Computed values

According to r2SCAN, Cu4Ag2GaSn in Amm2, #38 has a unit cell volume (16 atoms) of 236.5 Å³.
According to r2SCAN, SrMg2FeH8 in P-3m1, #164 has a unit cell volume of 113.0 Å³, a number of formula units Z of 1 and a volume per atom of 9.420 Å³.
According to r2SCAN+rVV10, Tl2Cu2ThTe4 in C2/m, #12 has a unit cell volume (Z = 2) of 537.3 Å³ and a volume per atom of 29.85 Å³.
According to rev-vdW-DF2, SrBiO2Cl in Cmcm has a unit cell volume (Z = 4) of 399.6 Å³.
At the HSE06 level, MgHfO3 in R3c, #161 shows a unit cell volume (hexagonal axes, 30 atoms) of 341.1 Å³.
At the r2SCAN+U level, Sr7Cu16MgO24 in C2 shows a unit cell volume of 1242 Å³ and a number of atoms in the cell of 96.
According to r2SCAN, Ca3Rh6As5 in Pmmn, #59 has a unit cell volume of 497.6 Å³ and a number of atoms in the cell of 28.
At the PET-OMat-S (machine-learned potential) level, Cd3HgSeS3 in Amm2, #38 shows a unit cell volume (16 atoms) of 436.2 Å³.
At the r2SCAN level, NaBe2AlO4 in R-3m, #166 shows a unit cell volume (hexagonal axes) of 195.6 Å³, a number of formula units Z of 3 and a volume per atom of 8.150 Å³.
At the r2SCAN level, CsNb5W4Si18N36 in Cm, #8 shows a unit cell volume (Z = 2) of 1742 Å³ and a volume per atom of 13.61 Å³.
According to r2SCAN+D4, (PF3)(NH3) in Cm has a unit cell volume of 204.8 Å³ and a number of formula units Z of 2.
According to r2SCAN, FePO4 in Pna21, #33 has a unit cell volume of 456.7 Å³, a number of formula units Z of 4 and a volume per atom of 19.03 Å³.
At the PBEsol level, thortveitite-type Y2Si2O7 shows a unit cell volume of 285.1 Å³ and a number of atoms in the cell of 22.
According to LDA, AlTe in Fm-3m has a unit cell volume (8 atoms) of 189.5 Å³.
At the PBEsol level, ZnCd3Te4 in I-42m shows a unit cell volume of 519.5 Å³, a number of atoms in the cell of 16 and a volume per atom of 32.47 Å³.
According to Stillinger-Weber (force field), Cd5S2SeTe2 in R3m, #160 has a unit cell volume (hexagonal axes) of 864.7 Å³ and a number of formula units Z of 3.
At the PET-OMat-S (machine-learned potential) level, HfV2Si6 in C222 shows a unit cell volume (Z = 2) of 251.4 Å³.
According to PBE+D3(BJ), LiInNCl in R3m, #160 has a unit cell volume (hexagonal axes, Z = 3) of 185.0 Å³ and a volume per atom of 15.41 Å³.
At the SevenNet-l3i5+D3(BJ) (machine-learned potential) level, ZnTe in F-43m, #216 shows a unit cell volume (8 atoms) of 226.6 Å³.
At the r2SCAN+rVV10 level, Sr4CoNbO8 in Cmmm, #65 shows a unit cell volume of 371.3 Å³ and a number of atoms in the cell of 28.
At the PET-MAD-S 1.6 (machine-learned potential) level, Hf6PtSn in P-3 shows a unit cell volume of 492.7 Å³, a number of atoms in the cell of 24 and a volume per atom of 20.53 Å³.
At the PET-OMat-S (machine-learned potential) level, In5As2Sb3 in R3m, #160 shows a unit cell volume (hexagonal axes) of 1012 Å³ and a number of formula units Z of 3.
At the SevenNet-0 (machine-learned potential) level, La3Rh2Ga3 in P-62m, #189 shows a unit cell volume of 191.4 Å³ and a number of atoms in the cell of 8.
According to PBE, NaAgF4 in I4/mcm, #140 has a unit cell volume (Z = 4) of 346.1 Å³.